Computed values

Gd₃Pt₄ (No. 148) was studied in r²SCAN, where its total DOS at the Fermi energy calculated with SOC equals 0.39 per eV per atom.
Within r²SCAN, YIn(BO3)2 (R-3) is found to have an αe of 2.62, a binding energy of the electron polaron of 165 meV, an electron polaron effective mass of 1.0 m₀, a valence-band Fröhlich constant of 4.95, an E_bind of the hole polaron of 323 meV and an average energy of the polar longitudinal-optic modes of 61 meV.
KCdIn₆ (No. 123) was studied in r²SCAN, where its Vzz at the K nucleus equals 0.11 ×10²¹ V/m², its EFG asymmetry (K) equals 0.00, its magnitude of the K quadrupole coupling constant equals 0.158 MHz, its highest nuclear quadrupole resonance frequency of potassium equals 0.079 MHz, its Vzz at the Cd nucleus equals 1.88 ×10²¹ V/m² and its EFG asymmetry (Cd) equals 0.00.
Within rev-vdW-DF2, ordered W₂O₃I₂.₅Br₁.₅ (No. 1) is found to have a ΔEf of -1.38 eV/atom.
Within r²SCAN, Ta3Au2 (I4/mmm) is found to have a V/N of 17.6 Å^3/atom.
Se₆S (No. 5) was studied in r²SCAN, where its V/N equals 29.0 Å^3/atom.
Within r2SCAN+rVV10, CsCaSbI6 (P312) is found to have an energy above the convex hull of 63 meV per atom, an E_coh per atom of 2.76 eV/atom, a density ρ of 3.95 g/cm³ and a spin-orbit-corrected formation energy per atom of -1.128 eV/atom.
Fr₃HBr₂ (No. 164) (at the lattice parameters of Fr₃HCl₂) was studied in PET-MAD-S 1.6+D3(BJ) (machine-learned potential), where its K0 equals 14 GPa.